Simulation summary

Li19Nb3Ru2Te6 [P4mm], wavelength: 633, thickness: 10 | DFT-PBEsol | average C$_{abs}$/V of a small sphere in water (λ = 400–700 nm): 17.8 μm² per μm³ | average C$_{abs}$/V of a small sphere in water (λ = 700–1350 nm): 15.8 μm² per μm³ | ⟨ε$_2$^inter⟩ (λ = 800–2500 nm): 13.8